Simulation summary

PBEsol predicts that La2AsSe (P4/mmm) has a softest optical mode frequency at q = 0 (negative if unstable) of 75.77 cm^-1.
Stillinger-Weber (force field) gives Cd2Zn3S3Se2 (Imm2) a softest optical mode frequency at q = 0 (negative if unstable) of 54.64 cm^-1.
PBEsol gives MoIrSi (Imma) a softest optical mode frequency at q = 0 (negative if unstable) of 77.56 cm^-1.
PBEsol gives Sn2F3Cl (Cmcm) a softest optical mode frequency at q = 0 (negative if unstable) of -49.27 cm^-1, an average ε_∞ of 3.936 and an orientationally averaged refractive index in the long-wavelength limit of 1.984.